Calculated properties

[r2SCAN with HSE06 band edges] KMgP3O9 in P-6c2, Mg on K's site, in the growth that favours it most: formation energy with Fermi level in mid gap = 2.15 eV
[r2SCAN+rVV10] C18H18N8Pd in P-1: calculated band gap = 2.45 eV
[r2SCAN+rVV10] La6Ge2Te3Se in C2/m, No. 12: elastic constant (C44) = 64.2 GPa, elastic constant (C55) = 28.7 GPa, elastic constant (C66) = 24.0 GPa, elastic constant (C15) = 18.5 GPa, elastic constant (C25) = -10.5 GPa, elastic constant (C35) = -8.8 GPa
[r2SCAN meta-GGA] Sn2Ba6Ge in P-62m, No. 189: absorption of a small sphere in water (400 to 700 nm) = 17 μm²/μm³, absorption of a small sphere in water (700 to 1350 nm) = 3.8 μm²/μm³
[r2SCAN+SOC] tantalum diantimonide in C2/m, No. 12 (remark: The undoped crystal's own electrons and holes change the coefficient by 10 μV/K or more up to 10²⁰ per cm³ at 300 K, up to 10²¹ at 600 K and up to 10²¹ at 900 K, and the second set's often at heavier doping and lower temperature too. Those values, of which some even have their sign reversed, hang on the overlap, and on giving electrons and holes the same relaxation time. HSE06 gives these bands no gap): undoped carriers of each sign (300 K) = 2.3e+20 per cm³, undoped carriers of each sign (600 K) = 2.8e+20 per cm³, undoped carriers of each sign (900 K) = 3.6e+20 per cm³
[HSE06 hybrid DFT] V2Ho5O12 in P-1, No. 2 (remark: 4f levels left out): calculated least direct gap = 1.80 eV
[AM05] NbTiSr2O6 in I4/m, No. 87 (remark: doubtful: it includes the strain energy of another functional's geometry): formation energy = -3.12 eV/atom
[r2SCAN meta-GGA] IrY6S4 in Cmcm, No. 63: states at the Fermi level per eV per atom of its element (Y 4d) = 0.55, states at the Fermi level per eV per atom of its element (Ir 5d) = 0.31, states at the Fermi level per eV per atom of its element (S 3p) = 0.062
[r2SCAN+rVV10] amorphous Sn0.4Zn0.36In0.24Ox (remark: a learned potential made the glass): density = 6.45 g/cm³
[r2SCAN+rVV10] Ga2MgBr8 in C2/c, No. 15: nearest neighbours (Ga–Br) = 2.28 Å, nearest neighbours (Mg–Br) = 2.66 Å
[r2SCAN+rVV10 with HSE06 band edges] Ga2InAs3 in Cc, No. 9, cobalt atom occupying a gallium lattice site, Wyckoff position 4a (0.5, 0.25, -0.0): unpaired electrons (charge 0) = 2, unpaired electrons (charge -1) = 3
[HSE06 hybrid DFT] Co3Si2O9H4 in P31m, No. 157: calculated least direct gap = 4.05 eV
[r2SCAN meta-GGA] La3InO6 in Cmc21: volume = 16.5 Å³/atom
[HSE06 hybrid DFT] ZnAu2SiSe2S2 in C2, No. 5 (remark: doubtful: it relaxed to a cell whose proportions differ from the given one's by over 8%): calculated band gap = 2.50 eV
[r2SCAN meta-GGA] Sr4MgAg3 in Pmm2: field gradient Vzz (Mg) = 0.93 ×10²¹ V/m², field gradient's asymmetry (Mg) = 0.38, quadrupole coupling size (Mg) = 4.49 MHz, highest NQR line (Mg) = 1.31 MHz
[r2SCAN meta-GGA] Ni3GeS4 in C2: magnetic moment = 0.00 μB/atom
[r2SCAN with HSE06 band edges] ScInB2O6 in R-3, No. 148, nitrogen atom occupying an oxygen lattice site (remark: further charges may be stable): zero phonon line (electron capture at charge 0) = 3.17 eV, relaxation energy (electron capture at charge 0) = 1.18 eV, mean phonon energy (electron capture at charge 0) = 85 meV, lower bound on the Huang Rhys factor (electron capture at charge 0) = 13.8, classical barrier to nonradiative capture (electron capture at charge 0) = 0.85 eV, emission peak if radiative (electron capture at charge 0) = 1.99 eV
[r2SCAN meta-GGA] Pt4Na3Ge4 in I-43m, No. 217: density = 8.51 g/cm³, energy above competing phases = -26 meV/atom, cohesive energy = 4.31 eV/atom, states at Fermi level = 0.26 per eV per atom
[WC] ordered In0.875Ga0.125Sb in Pmm2, No. 25, neutral hydrogen interstitial, 32-atom cell, chemical potentials of the pure elements (remark: doubtful: it includes the strain energy of another functional's geometry): formation energy = 0.93 eV
[r2SCAN meta-GGA] AgRhS2 in R-3m: strongest infrared line = 363 cm-1, strongest infrared line's intensity = 88.4 km/mol, total infrared intensity = 106 km/mol, highest polar longitudinal frequency = 381 cm-1
[r2SCAN meta-GGA] Ni2TaHf3 in Fmm2, No. 42: states at Fermi level with spin-orbit coupling = 0.77 per eV per atom, cohesive energy with spin-orbit coupling = 6.08 eV/atom
[r2SCAN meta-GGA] NiCuSb in P4/nmm, No. 129, using the RhNiSb cell parameters: resistivity times mean free path, ρλ (along c) = 11.44 10⁻¹⁶ Ω m²
[r2SCAN meta-GGA] Nb3TiZr4Ge4 in I-42m, No. 121: density of states within about 0.4 eV of the Fermi level = 0.516 states/eV per atom
[r2SCAN+rVV10 with HSE06 band edges] vertical MoS2/PtS2 heterostructure of monolayers: electron barrier from the lower sheet into the upper = 0.0985 eV
[r2SCAN+rVV10] film of tetragonal MgF2 (100) on monoclinic Zn2V2O7 (021), coincidence cell 3: work of separation = 0.622 J/m², shortest distance across = 1.96 Å, interface dipole = 0.282 eV
[r2SCAN meta-GGA] MoW4TaC6 in P3m1, No. 156, using the TaW4MoN6 cell parameters: mean distance to the nearest neighbour = 2.010 Å, mean distance from the C site to its 4 nearest neighbours = 2.048 Å
[r2SCAN meta-GGA] Rh2Ni3Ti4 in C2/m, No. 12: volume = 13.6 Å³/atom
[rev-vdW-DF2] InYCl6 in C2/c, No. 15: volume = 28.0 Å³/atom
[r2SCAN+rVV10] C15H10CdO6 in P2/c, No. 13: calculated band gap = 2.56 eV
[r2SCAN meta-GGA] HfFeB4 in Pbam: field gradient Vzz (Hf) = -5.19 ×10²¹ V/m², field gradient's asymmetry (Hf) = 0.32, quadrupole coupling size (Hf) = 423 MHz, highest NQR line (Hf) = 89.6 MHz, field gradient Vzz (Fe) = 0.31 ×10²¹ V/m², field gradient's asymmetry (Fe) = 0.89
[r2SCAN meta-GGA] ZnBa2 in I4/mmm, No. 139: plasma energy (a) = 3.8 eV, plasma energy (c) = 3.1 eV
[r2SCAN meta-GGA] UPt2Si2 in C2/m: nearest neighbours (Si–Si) = 2.35 Å, nearest neighbours (Pt–Si) = 2.47 Å, nearest neighbours (U–Si) = 3.04 Å